r2SCAN+rVV10 predicts that PuZnCsCl6 [P312] has a calculated E_g^dir of 1.09 eV and a calculated fundamental gap including spin–orbit effects of 0.95 eV.
r2SCAN with spin–orbit coupling gives Rh3Cr [Pm-3m] a m_L(Cr) with spins along the a direction of 0.005 μ_B.
r2SCAN with spin–orbit coupling predicts that VCoRhZn [F-43m] has a magnetocrystalline anisotropy energy per unit volume of -0.30 MJ/m³ and an E_MAE of -0.095 meV per magnetic atom.
DFT-r2SCAN gives LaIrAl4 [Pmma] a La 5d electron count per atom (filled states) of 2.3, a lanthanum 5d band centre (filled states only, Fermi level at zero) of -2.80 eV, a La 4f electron count per atom (filled states) of 0.2, a lanthanum 4f band centre (filled states only, Fermi level at zero) of -1.83 eV, an Ir 5d electron count per atom (filled states) of 8.1 and an iridium 5d band centre (filled states only, Fermi level at zero) of -3.99 eV.
r2SCAN+rVV10 gives Pu2LiK3Se6 [C2/m] an effective electron mass in the a direction of 4.4 mₑ and an electron mass parallel to the b-axis of 4.9 mₑ.
strained cells' levels (r2SCAN, without spin-orbit coupling) predicts that CuAu-ordered InCuS2 has a hole deformation potential of 1.5 eV.
DFT-r2SCAN predicts that the neutral point defect Pd_Al in AlNiPdRh [F-43m] (periodic cell with 32 atoms) (remark: doubtful) has a M_tot per cell of 10.51 μ_B.
DFT-r2SCAN gives Fe4NbTa [F-43m] a V/N of 13.5 A^3/atom.